Formula & Symmetry & Case & Theory & Remark & Result \\
\hline
cubic Cl$_6$CuFeK$_2$ & Fm-3m, no. 225 & - & r2SCAN+U & - & shortest Fe–Cl bond length 2.42 Å; shortest Cu–Cl bond length 2.47 Å; shortest K–Cl bond length 3.46 Å \\
In5S5Cl & P21/m & - & DFT (r2SCAN) & - & ion-clamped dielectric constant 7.10; ionic dielectric constant ε$_{ion}$ 19.8; optical refractive index 2.67; linear birefringence 0.128; sub-bandgap reflectance 0.206; optical polarizability 43.0 Å³ per formula unit \\
tetragonal B$_8$Co$_2$Ru$_{18}$Ti$_9$ & P4/mbm, no. 127 & - & DFT (r2SCAN) & - & g(E$_F$) 0.34 per eV per atom \\
trigonal FK$_2$O$_2$Ru & P-3m1, no. 164 & - & PET-OMat-S (machine-learned potential) & - & compression modulus 79 GPa \\
monoclinic AsCeNpO & P2$_1$, no. 4 & - & r2SCAN+rVV10 & - & g(E$_F$) 0.67 per eV per atom \\
monoclinic Br$_3$NbSe & P2/c, no. 13 & - & r2SCAN+D3(BJ) & - & unit-cell edge length a 6.620 Å; b-axis lattice constant 6.936 Å; c-axis lattice parameter 12.55 Å \\
SrPd2GaAl & P4/nmm & (001) surface, ending in Pd over 2 Ga and, on the other side, ending in Sr over Al & DFT (r2SCAN) & - & surface energy averaged over both terminations 1.14 J/m²; tensile surface stress averaged over both faces and all in-plane directions -0.2 N/m \\
HfZrIr2 & Cmcm & - & DFT (r2SCAN) & - & elastic tensor component C$_{44}$ 107 GPa; elastic tensor component C$_{55}$ 101 GPa; elastic tensor component C$_{66}$ 60.3 GPa \\
triclinic AtHNa & P-1, no. 2 & - & r2SCAN+rVV10 & - & electron DOS effective mass 0.57 m0; effective DOS N$_c$ (T = 300 K) 1.1e+19 cm^-3; energy separation to the next conduction band 0.63 eV; m$_h$ 1.2 m0; hole DOS mass m$_{dh}$ 1.5 m0; N$_V$ (300 K) 4.4e+19 cm^-3 \\
tetragonal CdMg$_2$O$_4$Zn & I-42m, no. 121 & O vacancy & r2SCAN with HSE06 band edges & further charges may be stable & full width at half maximum of the emission band at room temperature for hole capture at charge +1 0.55 eV \\
tetragonal EuF$_4$Li & I4$_1$/a, no. 88 & - & DFT (r2SCAN) & - & formation energy relative to the convex hull 0.0 meV per atom; cohesive energy (E$_{coh}$) 4.94 eV per atom; ρ$_{calc}$ 5.21 g/cc \\
orthorhombic F$_8$HgLiMg$_2$ & Cmmm, no. 65 & - & DFT (r2SCAN) & - & computed minimum vertical gap between the valence and conduction bands 0.52 eV; computed E$_g$ (with SOC) 0.51 eV \\
AsTe & Fm-3m & - & DFT (PBEsol) & - & DOS near E$_F$ (about ±0.4 eV) 0.518 states/eV per atom \\
orthorhombic Mg$_{14}$O$_{16}$VZn & Pmmm, no. 47 & - & r2SCAN+U and HSE06 & - & static relative permittivity 10 \\
hexagonal CdMgO$_3$Zn & P6$_3$mc, no. 186 & - & DFT (PBEsol) & - & computed minimum direct band gap 0.556 eV \\
CaZnCdSO6 & R3 & - & hybrid DFT (HSE06) & doubtful: the cells may differ in a second way, such as a distortion that only some of them made, so their differences needn't come from the stated change & onset energy of strong light absorption (abs. coeff. 10/μm) 5.755 eV \\
sinoite (N$_2$OSi$_2$) & - & substitutional W on the Si site, in the growth that favours it most & r2SCAN with HSE06 band edges & - & E$_{form}$ at the VBM (q = 0) 4.02 eV; E$_{form}$ at the VBM (q = -1) 8.78 eV; E$_{form}$ at the VBM (q = -2) 13.88 eV; E$_{form}$ at the VBM (q = -3) 19.86 eV; E$_{form}$ at the VBM (q = -4) 27.40 eV \\
α-GeTe & - & substitutional Cr on the Ge site & r2SCAN+rVV10 with HSE06 band edges & - & charge-state transition level (+/0) referenced to the VBM 0.09 eV; donor ionization energy (+/0) 0.64 eV; acceptor ionization energy (0/-) 0.44 eV; charge-state transition level (0/-) under the CBM 0.28 eV \\
RhMgCuO$_{4}$ & Imma, orthorhombic & - & r2SCAN+U & - & g(E$_F$) 0.26 per eV per atom \\
SrAg4Al4 & I4/m & - & DFT (r2SCAN) & - & volume 21 Å³ per atom \\
Sr4Rh2Zn3 & C2/m & - & DFT (r2SCAN) & - & reflectivity at 450 nm 44 %; reflectivity at 550 nm 48 %; reflectivity at 633 nm 49 %; reflectivity at 650 nm 50 % \\
orthorhombic Bi$_3$GaO$_6$ & Cmc2$_1$, no. 36 & electron transport & r2SCAN+SOC & - & S (300 K, doping 1e+18 cm⁻³) -534 μV/K; S (300 K, doping 1e+19 cm⁻³) -338 μV/K; S (300 K, doping 1e+20 cm⁻³) -161 μV/K; S (300 K, doping 1e+21 cm⁻³) -48 μV/K \\
monoclinic Rb$_3$Sc$_3$Se$_5$Te & Cm, no. 8 & - & r2SCAN+D3(BJ)-ATM & - & hole effective mass (harmonic mean over directions) 0.407 m0; enthalpy of mixing ΔH$_{mix}$ from the R-3m end members RbScTe$_2$ and RbScSe$_2$ 10.70 meV per atom \\
orthorhombic F$_6$PbZr & Cmme, no. 67 & hole carriers & r2SCAN+SOC & - & S (300 K, doping 1e+18 cm⁻³) 567 μV/K; S (300 K, doping 1e+19 cm⁻³) 371 μV/K; S (300 K, doping 1e+20 cm⁻³) 195 μV/K; S (300 K, doping 1e+21 cm⁻³) 74 μV/K \\